Computed values

PrRh6Ge4 (P-6m2, no. 187) | DFT-r2SCAN | B0 192 GPa
KNaW2O6 (P4/mmm) | DFT-r2SCAN | B0 228 GPa
Cs2ZnOs(CN)6 (Fm-3m, no. 225) | DFT-r2SCAN | B0 64 GPa
VS (I41md, no. 109) | DFT-r2SCAN | B0 177 GPa
Sc2Mo3Si4 (Pnma, no. 62) | DFT-r2SCAN | B0 178 GPa
Na3RbAg2Bi2 (Pm, no. 6) | PET-OMat-S+D3(BJ) (machine-learned potential) | B0 22 GPa
Ta2Nb4InSn (Pmmm, no. 47) | DFT-PBEsol | B0 177 GPa
Y12Pd6Al (Im-3, no. 204) | DFT-r2SCAN | B0 63 GPa